Crystal  Space group  Case  Theory  Lattice thermal conductivity in r2SCAN with dispersion forces at 300 K in the best direction [W/(m K)]  Mean lattice thermal conductivity with one isotope of each element at 300 K by the Boltzmann equation in r2SCAN [W/(m K)]  Share of the heat-carrying phonons' scattering that is by four-phonon collisions at 300 K by the Boltzmann equation in r2SCAN [%]  Free path beyond which half of the heat is carried at 300 K by the Boltzmann equation in r2SCAN [nm]  Lattice thermal conductivity along a at 300 K by the Boltzmann equation in r2SCAN [W/(m K)]  Lattice thermal conductivity along b at 300 K by the Boltzmann equation in r2SCAN [W/(m K)]
MoSeS  P-3m1  temperature: 300  r²SCAN+rVV10  68.3  53.04  2.0  139.9  68.25  68.25